Computed values

1. Be$_{2}$BCON$_{3}$ (space group P1): rev-vdW-DF2 volume 9.2 Å³ per atom
2. (NH4)2MoO4 (space group C2/m): r²SCAN+rVV10 hole mass (at 6° from a) 5.2 m_e, hole mass (along b) 6.6 m_e, hole mass (at 6° from the normal to the ab plane) 24 m_e
3. IrRh$_{6}$Cd (space group P4/mmm): LDA (remark: doubtful: the average over energy may be far from the value at the Fermi level itself, and can even change the other way) density of states within about 0.2 eV of the Fermi level 1.091 states/eV per atom
4. Na$_{4}$WO$_{5}$ (space group P$\bar{1}$): r2SCAN formation energy -2.18 eV per atom
5. rhombohedral Y$_{2}$Fe$_{17}$N$_{3}$ (space group R$\bar{3}$m): r2SCAN formation energy -0.27 eV per atom
6. R$\bar{3}$m antimony telluride (0001)/Fm$\bar{3}$m hafnium oxide (111) interface: r²SCAN+rVV10 work of separation 0.315 J/m², shortest distance across 3.30 Å, interface dipole -0.0253 eV
7. HfSb (space group P2$_{1}$3): r2SCAN interband ε2 (0.5 eV) 22, interband ε2 (0.75 eV) 16, interband ε2 (1 eV) 15, interband ε2 (1.25 eV) 19, interband ε2 (1.5 eV) 18, interband ε2 (2 eV) 18
8. BaSr$_{8}$Ca$_{3}$ (space group P$\bar{3}$1m): r2SCAN theoretical band gap 0.00 eV
9. Ba6Gd2Te3O18 (space group P-3), temperature: 300: HSE06 (remark: without scattering by spins) lattice thermal conductivity in its best direction at 300 K by the Boltzmann equation in HSE06 1.12 W/(m K), mean lattice thermal conductivity with one isotope of each element at 300 K by the Boltzmann equation in HSE06 1.03 W/(m K), lattice thermal conductivity along a at 300 K by the Boltzmann equation in HSE06 1.12 W/(m K), lattice thermal conductivity along b at 300 K by the Boltzmann equation in HSE06 1.12 W/(m K), lattice thermal conductivity along c at 300 K by the Boltzmann equation in HSE06 0.84 W/(m K)
10. Cs$_{2}$Cu$_{2}$SSe (space group Amm2): PBE0 theoretical band gap 3.50 eV
11. Sc$_{3}$Si$_{5}$/silicon(110), with Pd segregated at the interface: r²SCAN with HSE06 band edges (remark: this method failed its lab check) electron barrier 0.68 eV, hole barrier 0.44 eV
12. AuSbO$_{3}$ (space group C2/m), conduction electrons: HSE06 + SOC highest power factor over relaxation time (300 K) 2.7 ×10¹⁰ W/(m K² s), highest power factor over relaxation time (600 K) 7.8 ×10¹⁰ W/(m K² s), highest power factor over relaxation time (900 K) 14 ×10¹⁰ W/(m K² s)
13. CsTlSbF$_{5}$ (space group Cmcm): r2SCAN formation energy -2.53 eV per atom
14. VCu$_{8}$ (space group I4/mmm), cell parameters taken from VRh$_{8}$: WC density of states within about 0.2 eV of the Fermi level 0.788 states/eV per atom, spin polarisation near the Fermi level 38.99 %, largest spin moment on one atom 2.112 μB
15. InGaN$_{2}$ (space group Pmc2$_{1}$), point defect Vac$_{\mathrm{N}}$, 2b (0.5, 0.36, 0.14), μ$_{i}$ set by the competing phases the host would decompose into: r²SCAN with HSE06 band edges (remark: further charges may be stable) formation energy with Fermi level at valence band top (charge +1) -0.03 eV, formation energy with Fermi level at valence band top (charge 0) 1.54 eV
16. YbB$_{2}$O$_{4}$ (space group Pbcn): r2SCAN volume 11.2 Å³ per atom
17. La2MoC2 (space group Pnma): r2SCAN electrons per atom (filled shells, La 5d) 2.0, electrons per atom (filled shells, La 4f) 0.2, band centre from the Fermi level (filled shells, La 4f) -1.72 eV, electrons per atom (filled shells, Mo 4d) 5.0, band centre from the Fermi level (filled shells, Mo 4d) -2.45 eV, electrons per atom (filled shells, C 2p) 3.2
18. Y$_{2}$Au$_{2}$ZnHg$_{2}$ (space group Cm): HSE06 density of states within about 0.4 eV of the Fermi level 0.409 states/eV per atom, energy of mixing from Y2Au2Zn3 and Y2Au2Hg3 in the C2/m structure -7.214 meV/atom
19. Ti$_{5}$CS$_{4}$ (space group R$\bar{3}$m), spin-orbit: if heavy: phonons alone in r²SCAN, at 300 K phonon-limited resistivity at 300 K in r2SCAN, with any correction for spin-orbit coupling 44.18 μΩ cm, mean free path of electrons at 300 K in r2SCAN, with any correction for spin-orbit coupling 8.5 nm
20. LaAl$_{3}$(BO$_{3}$)$_{4}$ (space group R32), neutral point defect Vac$_{\mathrm{Al}}$, aluminum-rich environment: r2SCAN unrelaxed formation energy 14.92 eV, change of net moment 1 μB
21. RbAuNpS3 (space group Cmcm): r²SCAN+rVV10 electron effective mass 4.20 electron masses
22. Ca2Pt3O8 (space group C2/m): r2SCAN hole mass (at 12° from the normal to the bc plane) 4.4 m_e, hole mass (along b) 5.6 m_e, hole mass (at 12° from c) 6.8 m_e
23. LaCoSi$_{2}$ (space group Cmcm): r2SCAN magnetic moment 0.00 μB per atom
24. VTa (space group Cmmm): r2SCAN density 12.16 g/cm³, mean distance to the nearest neighbour 2.684 Å, lattice constant a 3.202 Å, lattice constant b 4.590 Å, lattice constant c 4.308 Å, mean distance from the Ta site to its 8 nearest neighbours 2.741 Å